DFT results

r2SCAN meta-GGA predicts that Zr3NiPtCuAl3 (P-6) has a ΔE_hull of 0.0 meV per atom, a cohesion energy of 5.45 eV/atom, a Fermi-level density of states of 0.40 per eV per atom, a bare linear specific-heat coefficient γ_b of 8.55 mJ/(mol K²), a mass per unit volume of 7.43 g/cc and a spin-orbit-corrected formation energy per atom of -0.780 eV/atom.
r2SCAN meta-GGA predicts that Y2PdAg (P21/m) has a ΔE_hull of 7 meV per atom, a cohesion energy of 4.42 eV/atom, a Fermi-level density of states of 0.54 per eV per atom, a bare linear specific-heat coefficient γ_b of 5.08 mJ/(mol K²) and a mass per unit volume of 6.94 g/cc.
r2SCAN meta-GGA predicts that La2AuSi (P21/m) has a ΔE_hull of 58 meV per atom, a cohesion energy of 4.78 eV/atom, a Fermi-level density of states of 1.09 per eV per atom, a bare linear specific-heat coefficient γ_b of 10.24 mJ/(mol K²), a mass per unit volume of 7.64 g/cc and a spin-orbit-corrected formation energy per atom of -0.815 eV/atom.
r2SCAN meta-GGA gives Y2Pt5Si2 (P4/mmm) a ΔE_hull of 31 meV per atom, a cohesion energy of 6.28 eV/atom, a Fermi-level density of states of 0.41 per eV per atom, a bare linear specific-heat coefficient γ_b of 8.73 mJ/(mol K²), a mass per unit volume of 13.02 g/cc and a spin-orbit-corrected formation energy per atom of -1.134 eV/atom.
r2SCAN meta-GGA gives Nb3Mo2Ru (P4/mmm) a ΔE_hull of 23 meV per atom, a cohesion energy of 6.36 eV/atom, a Fermi-level density of states of 0.75 per eV per atom, a bare linear specific-heat coefficient γ_b of 10.56 mJ/(mol K²) and a mass per unit volume of 9.65 g/cc.
r2SCAN meta-GGA predicts that Y4AgS2 (Cmcm) has a ΔE_hull of 1 meV per atom, a cohesion energy of 5.02 eV/atom, a Fermi-level density of states of 0.47 per eV per atom, a bare linear specific-heat coefficient γ_b of 7.77 mJ/(mol K²) and a mass per unit volume of 5.12 g/cc.
r2SCAN meta-GGA predicts that Sc2PtZn3 (Fmmm) has a ΔE_hull of 44 meV per atom, a cohesion energy of 3.69 eV/atom, a Fermi-level density of states of 0.46 per eV per atom, a bare linear specific-heat coefficient γ_b of 6.48 mJ/(mol K²), a mass per unit volume of 7.88 g/cc and a spin-orbit-corrected formation energy per atom of -0.663 eV/atom.
r2SCAN meta-GGA gives Ba2AgAu3As4 (P-4m2) a ΔE_hull of 60 meV per atom, a cohesion energy of 3.49 eV/atom, a Fermi-level density of states of 0.41 per eV per atom, a bare linear specific-heat coefficient γ_b of 9.6 mJ/(mol K²), a mass per unit volume of 9.09 g/cc and a spin-orbit-corrected formation energy per atom of -0.632 eV/atom.
r2SCAN meta-GGA gives La2NiRh3Sn4 (P-4m2) a ΔE_hull of 35 meV per atom, a cohesion energy of 4.92 eV/atom, a Fermi-level density of states of 0.69 per eV per atom, a bare linear specific-heat coefficient γ_b of 16.2 mJ/(mol K²), a mass per unit volume of 8.59 g/cc and a spin-orbit-corrected formation energy per atom of -0.727 eV/atom.
r2SCAN meta-GGA gives Ta2VIr (P42/mmc) a ΔE_hull of 78 meV per atom, a cohesion energy of 7.40 eV/atom, a Fermi-level density of states of 0.45 per eV per atom, a bare linear specific-heat coefficient γ_b of 4.24 mJ/(mol K²), a mass per unit volume of 15.75 g/cc and a spin-orbit-corrected formation energy per atom of -0.491 eV/atom.
r2SCAN meta-GGA predicts that MgCrZn4 (F-43m) has a ΔE_hull of 37 meV per atom, a cohesion energy of 1.95 eV/atom, a Fermi-level density of states of 0.19 per eV per atom, a bare linear specific-heat coefficient γ_b of 2.70 mJ/(mol K²) and a mass per unit volume of 6.15 g/cc.
r2SCAN+U+rVV10 predicts that RbNa2MnI6 (P1) has a ΔE_hull of 112 meV per atom, a Fermi-level density of states of 0.05 per eV per atom, a bare linear specific-heat coefficient γ_b of 1.2 mJ/(mol K²), a mass per unit volume of 4.04 g/cc and a spin-orbit-corrected formation energy per atom of -1.075 eV/atom.
r2SCAN meta-GGA gives Ti3CuGa2 (Cmmm) a ΔE_hull of 23 meV per atom, a cohesion energy of 4.35 eV/atom, a Fermi-level density of states of 0.44 per eV per atom, a bare linear specific-heat coefficient γ_b of 6.24 mJ/(mol K²) and a mass per unit volume of 6.31 g/cc.
r2SCAN+rVV10 predicts that Ba4NTe2 (I4/mmm) has a ΔE_hull of 89 meV per atom, a cohesion energy of 4.08 eV/atom, a Fermi-level density of states of 0.49 per eV per atom, a bare linear specific-heat coefficient γ_b of 8.12 mJ/(mol K²), a mass per unit volume of 5.34 g/cc and a spin-orbit-corrected formation energy per atom of -1.403 eV/atom.
r2SCAN meta-GGA gives Ba2CuZn7 (P-4m2) a ΔE_hull of 71 meV per atom, a cohesion energy of 1.99 eV/atom, a Fermi-level density of states of 0.55 per eV per atom, a bare linear specific-heat coefficient γ_b of 13.0 mJ/(mol K²) and a mass per unit volume of 6.11 g/cc.
r2SCAN meta-GGA predicts that Sr2CuAu6Al (C2/m) has a ΔE_hull of 73 meV per atom, a cohesion energy of 3.69 eV/atom, a Fermi-level density of states of 0.35 per eV per atom, a bare linear specific-heat coefficient γ_b of 8.3 mJ/(mol K²), a mass per unit volume of 10.56 g/cc and a spin-orbit-corrected formation energy per atom of -0.528 eV/atom.
r2SCAN meta-GGA gives NiTi3S6 (R-3) a ΔE_hull of 0.0 meV per atom, a cohesion energy of 5.04 eV/atom, a Fermi-level density of states of 0.43 per eV per atom, a bare linear specific-heat coefficient γ_b of 10.0 mJ/(mol K²) and a mass per unit volume of 3.81 g/cc. When Ni0.3333TiS2 (alloy) is measured, the Sommerfeld coefficient is 10 mJ/(mol K²).
r2SCAN meta-GGA gives Sc8As4S3 (C2/m) a ΔE_hull of 39 meV per atom, a cohesion energy of 5.19 eV/atom, a Fermi-level density of states of 0.47 per eV per atom, a bare linear specific-heat coefficient γ_b of 16.5 mJ/(mol K²) and a mass per unit volume of 4.15 g/cc.
r2SCAN meta-GGA gives SrAuIn2Ge (I4mm) a ΔE_hull of 0.0 meV per atom, a cohesion energy of 3.33 eV/atom, a Fermi-level density of states of 0.21 per eV per atom, a bare linear specific-heat coefficient γ_b of 2.50 mJ/(mol K²), a mass per unit volume of 7.90 g/cc and a spin-orbit-corrected formation energy per atom of -0.567 eV/atom.
r2SCAN meta-GGA predicts that AgZrSnS4 (Imma) has a ΔE_hull of 15 meV per atom, a cohesion energy of 4.34 eV/atom, a Fermi-level density of states of 0.31 per eV per atom, a bare linear specific-heat coefficient γ_b of 5.18 mJ/(mol K²), a mass per unit volume of 4.60 g/cc and a spin-orbit-corrected formation energy per atom of -0.964 eV/atom.
r2SCAN+rVV10 gives LaY2Sb (Cmcm) a ΔE_hull of 42 meV per atom, a cohesion energy of 4.67 eV/atom, a Fermi-level density of states of 0.67 per eV per atom, a bare linear specific-heat coefficient γ_b of 6.32 mJ/(mol K²), a mass per unit volume of 5.75 g/cc and a spin-orbit-corrected formation energy per atom of -0.741 eV/atom.
r2SCAN meta-GGA predicts that Ce2Fe17C3 (R-3m) has a ΔE_hull of 60 meV per atom, a cohesion energy of 5.03 eV/atom, a Fermi-level density of states of 0.63 per eV per atom, a bare linear specific-heat coefficient γ_b of 32.6 mJ/(mol K²) and a mass per unit volume of 7.52 g/cc.
r2SCAN meta-GGA gives LuNi4Cd (F-43m) a ΔE_hull of 0.0 meV per atom, a cohesion energy of 4.34 eV/atom, a Fermi-level density of states of 0.67 per eV per atom, a bare linear specific-heat coefficient γ_b of 9.42 mJ/(mol K²) and a mass per unit volume of 10.55 g/cc.
r2SCAN meta-GGA predicts that Fe5Rh3 (Im-3m) has a ΔE_hull of 0.0 meV per atom, a cohesion energy of 5.17 eV/atom, a Fermi-level density of states of 0.27 per eV per atom, a bare linear specific-heat coefficient γ_b of 5.12 mJ/(mol K²) and a mass per unit volume of 9.35 g/cc.